We ran r²SCAN+rVV10 on a film of orthorhombic VB(010) on tetragonal BaHfN2(001) (remark: this method failed a lab check: work of separation) and found that its interfacial work of separation is 1.96 J m-2. When a film of rhombohedral NaYS2(10-14) on cubic SiGe(110) is calculated with r²SCAN+rVV10, the interfacial work of separation is 0.69 J m-2, the shortest nearest-neighbour distance across the interface is 2.32 Å and the interfacial dipole is -1.91 eV. We ran r²SCAN+rVV10 on a film of rhombohedral Sb(0001) on C15 HfMo2(100) and found that its interfacial work of separation is 3.07 J m-2, its shortest nearest-neighbour distance across the interface is 2.69 Å and its contact potential difference (CPD) is 0.81 eV. We ran r²SCAN+rVV10 on a film of rhombohedral RbTbS2(10-14) on zinc-blende AlSb(110) and found that its interfacial work of separation is 0.50 J m-2, its shortest nearest-neighbour distance across the interface is 2.35 Å and its interfacial dipole is -1.54 eV. We ran r²SCAN+rVV10 on Pnma CaZrO3(001) on Pbam PbZrO3(100) and found that its interfacial work of separation is 0.905 J m-2, its shortest nearest-neighbour distance across the interface is 2.15 Å and its interfacial dipole is -1.10 eV. We ran r²SCAN+rVV10 on a film of orthorhombic Nb5B6(010) on cubic AuZn(110) and found that its interfacial work of separation is 3.30 J m-2, its shortest nearest-neighbour distance across the interface is 2.67 Å and its contact potential difference (CPD) is -0.93 eV. When a film of orthorhombic Pd2B(010) on orthorhombic CsO(011) is calculated with r²SCAN+rVV10 (remark: this method failed a lab check: work of separation), the interfacial work of separation is 0.68 J m-2. When a film of cubic ScAl3(100) on orthorhombic Sc2Se3(111) is calculated with r²SCAN+rVV10 (remark: this method failed a lab check: work of separation), the interfacial work of separation is 0.88 J m-2. We ran r²SCAN+rVV10 on a film of B2 TbMg(111) on rhombohedral ScBO3(10-11) (remark: this method failed a lab check: work of separation) and found that its interfacial work of separation is 1.45 J m-2. We ran r²SCAN+rVV10 on a film of orthorhombic Sb2Se3(100) on tetragonal BiOI(001) and found that its interfacial work of separation is 0.212 J m-2, its shortest nearest-neighbour distance across the interface is 3.73 Å and its interfacial dipole is -0.0423 eV. We ran r²SCAN+rVV10 on a film of SnSe(111) (Cmcm) on trigonal Pr2O3(01-11) and found that its interfacial work of separation is 0.706 J m-2, its shortest nearest-neighbour distance across the interface is 2.13 Å and its interfacial dipole is 0.955 eV. We ran r²SCAN+rVV10 on a film of orthorhombic Y3TaO7(110) on monoclinic V2O5(001) and found that its interfacial work of separation is 0.45 J m-2, its shortest nearest-neighbour distance across the interface is 2.34 Å and its interfacial dipole is -0.86 eV. We ran r²SCAN+rVV10 on a film of L10 MnPt(001) on orthorhombic Bi2TeO5(100) (remark: this method failed a lab check: work of separation) and found that its interfacial work of separation is 1.99 J m-2. We ran r²SCAN+rVV10 on a film of tetragonal Ta5Si3(110) on cubic RbCaF3(110) (remark: this method failed a lab check: work of separation) and found that its interfacial work of separation is 1.50 J m-2. When a film of cubic ZrO2(111) on orthorhombic Na2PtO2(001) is calculated with r²SCAN+rVV10, the interfacial work of separation is 0.92 J m-2, the shortest nearest-neighbour distance across the interface is 2.19 Å and the interfacial dipole is 2.37 eV. We ran r²SCAN+rVV10 on Pnma CaSnO3(100) on P42/mnm NiF2(100) and found that its interfacial work of separation is 1.89 J m-2, its shortest nearest-neighbour distance across the interface is 1.91 Å and its interfacial dipole is -1.29 eV.